We ran r2SCAN+rVV10 and r2SCAN on Ca4GeSe5 (I4) and found that its frequency ω of the strongest infrared-active mode is 188 cm⁻¹, its integrated IR intensity (strongest peak) is 994 km/mol, its total infrared intensity is 3379 km/mol and its highest polar longitudinal optical phonon frequency is 259 cm⁻¹.
When Ag2ZrF7 (C2/c, monoclinic) is calculated with DFT-r2SCAN, the Ag 4d electron count per atom (filled states) is 9.6, the centroid of the occupied Ag 4d PDOS (E_VBM = 0) is -1.55 eV, the Zr 4d electron count per atom (filled states) is 1.5, the centroid of the occupied Zr 4d PDOS (E_VBM = 0) is -4.69 eV, the F 2p electron count per atom (filled states) is 5.6 and the centroid of the occupied F 2p PDOS (E_VBM = 0) is -3.57 eV.
We ran DFT-HSE06 on Cs2RbPaO4 (P2/m, monoclinic) and found that its calculated direct band gap is 3.51 eV, its calculated electronic band gap E_g with SOC included is 3.37 eV and its calculated SOC-corrected minimum direct gap is 3.37 eV.
We ran DFT-r2SCAN on NiCu3 (Pmmn) (remark: metallic, and in good metals electrons carry most of the heat) and found that its ratio of bulk to shear moduli (K/G) is 2.91, its speed of longitudinal sound waves is 5.30 km s⁻¹, its transverse sound velocity is 2.57 km s⁻¹, its Debye sound velocity v_D is 2.89 km s⁻¹, its Debye temperature (Θ_D) is 386 K and its minimum lattice thermal conductivity is 1.2 W/mK.
We ran DFT-PBEsol on AlSiCN (P3m1, trigonal) ((0001) biaxial strain, ε = -1.2%) and found that its mean atomic volume is 10.2 Å^3/atom.
When Cd2Mg2S3Se (Pmm2) (at 2 GPa) is calculated with DFT (LDA) (remark: doubtful: the cell isn't fully relaxed), the mean atomic volume is 23.4 Å^3/atom.
We ran r2SCAN+rVV10 on hafnium selenite (R-3, rhombohedral) and found that its B_0 is 19 GPa.
We ran DFT-r2SCAN on SnP (P4/mmm) and found that its density of states at the Fermi level with spin-orbit coupling is 0.24 per eV per atom.
When V9InSn2 (001) (Cmcm, orthorhombic) is calculated with DFT-r2SCAN, the surface energy γ is 1.80 J m⁻².
We ran DFT-HSE06 on oxygen substituting for arsenic in InAl3As4 (P-43m, cubic) and found that its transition level ε(−/+) measured from the VBM is 1.12 eV and its transition level ε(−/+) measured down from the CBM is 1.06 eV.
We ran r2SCAN+rVV10 on LiSnB6 (Cmce, orthorhombic) and found that its rigidity modulus is 103 GPa and its Young's modulus E is 248 GPa.
When VCoAs (F-43m) is calculated with DFT-r2SCAN, the root-mean-square band velocity at E_F is 1.95 10⁵ m/s, the a-axis plasma frequency is 2.34 eV, the plasma frequency along the b axis is 2.34 eV and the unscreened plasma frequency along c is 2.34 eV.
When SrGaSnH (P3m1, trigonal) is calculated with DFT-r2SCAN, the calculated direct band gap is 0.91 eV and the calculated electronic band gap E_g with SOC included is 0.61 eV.
When Hf6NiGa2 (P-62m, hexagonal) is calculated with PBEsol with spin–orbit coupling, the ħω_p,a is 2.0 eV and the ħω_p,c is 5.9 eV.
We ran r2SCAN+rVV10 on the 121Sb Mössbauer spectrum of AgSb6Te10 (R-3m, rhombohedral) and found that its site-averaged isomer shift δ_IS (rel. to InSb) is -5.71 mm/s.
We ran DFT-r2SCAN on NbCr2P2 (P-3, trigonal) and found that its B_0 is 58 GPa.